Simulation summary

r²SCAN+rVV10 predicts that Nd4Sb3 in I-43d has an absorption cross section per unit volume of a small sphere in water from 400 to 700 nm of 15 μm²/μm³ and an absorption cross section per unit volume of a small sphere in water from 700 to 1350 nm of 8.9 μm²/μm³.